GaSb/ZnTe heterostructure, pseudomorphic on GaSb(110); HSE06 with spin–orbit coupling; VBM of the first layer relative to the second layer: 0.782 eV; calculated bandgap of the first layer: 0.593 eV; calculated bandgap of the second layer: 1.95 eV [measured: the interface of GaSb with ZnTe: valence band offset 0.34 eV (GaSb's edge is the higher, (110) face, crystalline ZnTe on GaSb(110), photoemission)]
Cd0.8125Mg0.1875S0.9375Te0.0625/InP heterostructure, pseudomorphic on InP(110); HSE06 with spin–orbit coupling; VBM of the first layer relative to the second layer: -0.768 eV; calculated bandgap of the first layer: 2.119 eV; calculated bandgap of the second layer: 1.384 eV
AlN/Al0.6875Ga0.3125N on AlN(0001); HSE06 with spin–orbit coupling (remark: this method failed a lab check: barrier for holes); VBM of the first layer relative to the second layer: -0.277 eV
Mg0.25Zn0.75O/Mg0.125Cd0.125Zn0.75O on GaN(10−10); HSE06 with spin–orbit coupling (remark: this method failed a lab check: barrier for holes); VBM of the first layer relative to the second layer: -0.185 eV
β-Al0.75Ga1.25O3/β-Al1.25In0.5Ga0.25O3 heterostructure, pseudomorphic on β-Al1.25In0.5Ga0.25O3(010); a dielectric-dependent hybrid with spin–orbit coupling (remark: this method failed a lab check: barrier for holes); VBM of the first layer relative to the second layer: 0.206 eV
BaTiO3/K0.5Ag0.5NbO3 heterostructure, pseudomorphic on K0.5Ag0.5NbO3(001); a dielectric-dependent hybrid with spin–orbit coupling; VBM of the first layer relative to the second layer: -0.049 eV; calculated bandgap of the first layer: 3.199 eV; calculated bandgap of the second layer: 2.731 eV
LaGa0.5Sc0.5O3/KTa0.75Nb0.25O3 heterostructure, pseudomorphic on SrTiO3(001); a dielectric-dependent hybrid with spin–orbit coupling; VBM of the first layer relative to the second layer: 0.141 eV; calculated bandgap of the first layer: 6.711 eV; calculated bandgap of the second layer: 3.551 eV
GaP0.375Sb0.625/In0.6875Ga0.3125P on GaAs(001); HSE06 with spin–orbit coupling; VBM of the first layer relative to the second layer: 1.019 eV; calculated bandgap of the first layer: 0.919 eV; calculated bandgap of the second layer: 1.670 eV
Al0.1875Ga0.8125N/In0.0625Al0.25Ga0.6875N on Al0.1875Ga0.8125N(10−10); HSE06 with spin–orbit coupling (remark: this method failed a lab check: barrier for holes); VBM of the first layer relative to the second layer: 0.0264 eV
AlAs/In0.3125Al0.5Ga0.1875P on GaAs(001); HSE06 with spin–orbit coupling; VBM of the first layer relative to the second layer: 0.158 eV; calculated bandgap of the first layer: 1.971 eV; calculated bandgap of the second layer: 2.069 eV
Al0.4375Ga0.5625N/GaN heterostructure, pseudomorphic on GaN(0001); HSE06 with spin–orbit coupling (remark: this method failed a lab check: barrier for holes); VBM of the first layer relative to the second layer: -0.286 eV
Ge/In0.25Al0.75P heterostructure, pseudomorphic on Ge(110); HSE06 with spin–orbit coupling; VBM of the first layer relative to the second layer: 1.485 eV; calculated bandgap of the first layer: 0.716 eV; calculated bandgap of the second layer: 2.155 eV
BaZrO3/PbZrO3 heterostructure, pseudomorphic on LaInO3(001); a dielectric-dependent hybrid with spin–orbit coupling; VBM of the first layer relative to the second layer: -1.102 eV; calculated bandgap of the first layer: 5.265 eV; calculated bandgap of the second layer: 3.536 eV
β-Al0.25In0.25Ga1.5O3/β-Al0.5Ga1.5O3 heterostructure, pseudomorphic on β-Ga2O3(010); a dielectric-dependent hybrid with spin–orbit coupling (remark: this method failed a lab check: barrier for holes); VBM of the first layer relative to the second layer: -0.0453 eV
β-Al1.25Ga0.75O3/β-Al1.5Ga0.5O3 heterostructure, pseudomorphic on β-Al1.25Ga0.75O3(001); a dielectric-dependent hybrid with spin–orbit coupling (remark: this method failed a lab check: barrier for holes); VBM of the first layer relative to the second layer: 0.087 eV
AlN/In0.0625Al0.25Ga0.6875N heterostructure, pseudomorphic on AlN(0001); HSE06 with spin–orbit coupling (remark: this method failed a lab check: barrier for holes); VBM of the first layer relative to the second layer: -0.750 eV